Calculated properties

According to r²SCAN, Rb₃NaW₂O₈ in P-3m1, no. 164 has an average Bader volume per Rb atom of 25.4 Å^3, an average Bader volume per Na atom of 8.7 Å^3, an average Bader volume per W atom of 11.6 Å^3 and an average Bader volume per O atom of 18.8 Å^3.

At the an estimate of Ce³⁺'s light (r2SCAN+U ΔSCF and a learned potential's force constants) level, Sr4Al6O13 in I-43m shows an estimated Ce³⁺ Stokes shift of 0.72 eV and a predicted full width at half maximum of each of the two Ce³⁺ emission sub-bands at room temperature of 332 meV.

According to DD-RSH-CAM, a P substitutional on S in hafnium trisulphide (HfS₃) in P2₁/m, no. 11 (crystallographic site 2e, x/a = 0.03, y/b = 0.25, z/c = 0.83) has an E(0/1-) - E_VBM of 1.43 eV and an E_CBM - E(0/1-) of 0.82 eV.

According to r2SCAN+rVV10, K₃Re₂OBr₁₀ in I422, no. 97 has a hull distance of 42 meV atom⁻¹, a cohesive energy (E_coh) of 3.40 eV/atom, a crystallographic density D_x of 4.63 g/cc and a formation energy per atom including spin-orbit coupling of -1.124 eV/atom.

At the r²SCAN level, Ba₃Dy₄O₉ in R32, no. 155 shows a nonlinear optical Miller delta δ_M of 0.012 pm/V.

According to r2SCAN+rVV10, a-As₁₃Te₈₇ (remark: a learned potential made the glass) has a c_v (harmonic, 100 K) of 0.174 J/(g K), a c_v (harmonic, 150 K) of 0.190 J/(g K), a c_v (harmonic, 200 K) of 0.197 J/(g K), a c_v (harmonic, 250 K) of 0.200 J/(g K), a c_v (harmonic, 300 K) of 0.202 J/(g K) and a c_v (harmonic, 400 K) of 0.204 J/(g K).

At the PET-OMat-S (machine-learned potential) level, MgNbRuAl in F-43m, no. 216 shows a polycrystalline P-wave velocity of 6.083 km s⁻¹, a polycrystalline transverse sound velocity of 3.211 km s⁻¹ and an elastic Debye temperature θ_D of 425.7 K.

According to DFT-LDA, VCo2Zn in P4/mmm (+4.5% shear strain between [110] and [001]) has a lowest optical phonon frequency at Γ (imaginary shown as negative) of 181.3 1/cm.

At the GGA-PBEsol level, RhGe2 in Fm-3m shows a ΔE_f of -0.35 eV/atom.

At the HSE level, Nd3CoGaSe7 in P63 (remark: 4f levels left out) shows a calculated bandgap energy of 2.21 eV.

At the HSE level, Ca3RhN3 in Cmcm shows a calculated bandgap energy of 0.67 eV.

At the HSE level, In₃AlBi₄ in P-43m, no. 215 shows a crystallographic density D_x of 6.83 g/cc and an energy relative to the most stable decomposition products of 7 meV atom⁻¹.